{"formula": "dizirconium silicide", "sg": "I4/mcm, No. 140", "xc": "r2SCAN+rVV10", "cell volume V [Å³]": 231.1, "number of atoms in the cell": 12}
{"formula": "Li₅Sr₂Ga₁₂", "sg": "R3̄m, No. 166", "xc": "r²SCAN", "unit cell volume (hexagonal axes, 57 atoms) [Å³]": 1029}
{"formula": "copper chromium disulfide", "sg": "R3̄m, No. 166", "xc": "PBEsol", "unit cell volume (hexagonal axes) [Å³]": 211.2, "number of atoms in the cell": 12, "volume per atom [Å³]": 17.60}
{"formula": "MgZr₃N", "sg": "Pm3̄m, No. 221", "xc": "AM05", "unit-cell volume [Å³]": 90.02, "number of formula units Z": 1}
{"formula": "ZnInGaSe₂Te₂", "sg": "C2, No. 5", "xc": "r²SCAN", "volume of the conventional unit cell (Z = 2) [Å³]": 412.4, "volume per atom [Å³]": 29.45}
{"formula": "dimagnesium tricarbide", "sg": "C2/m, No. 12", "xc": "PBEsol", "cell volume (10 atoms) [Å³]": 107.8}
{"formula": "Nb₂Fe", "sg": "I4/mmm, No. 139", "xc": "PBEsol", "volume of the unit cell [Å³]": 91.44, "number of atoms in the cell": 6}
{"formula": "Rb₂HgTe₂", "sg": "Ibam, No. 72", "xc": "r2SCAN+rVV10", "volume of the unit cell (20 atoms) [Å³]": 818.8}